Simulation summary

r²SCAN run on Nb11W (Cmmm, no. 65) finished: cell volume = 427.3 Å³, number of atoms in the cell = 24
CHGNet 0.3.0 (machine-learned potential) run on YB6 (yttrium hexaboride) (Pm-3m, no. 221) finished: unit cell volume (7 atoms) = 69.04 Å³, volume per atom = 9.863 Å³
r²SCAN run on Be6TeO5 (P31m) finished: volume of the unit cell (12 atoms) = 109.0 Å³
PBEsol run on alpha-quartz germanium oxide finished: conventional cell volume (Z = 3) = 122.7 Å³
SCAN run on TiTaRu2 (P4/mmm, no. 123) finished: volume of the unit cell (4 atoms) = 59.03 Å³
r²SCAN run on InS (indium(II) sulfide) (R-3m, no. 166) finished: conventional cell volume (hexagonal axes) = 285.2 Å³, number of formula units Z = 6
BEEF-vdW run on GaGeTe (gallium germanium telluride) (C2/m, no. 12) finished: unit-cell volume (Z = 4) = 362.7 Å³
PBEsol run on Ag5PS4ICl (Pm, no. 6) finished: unit cell volume (12 atoms) = 260.3 Å³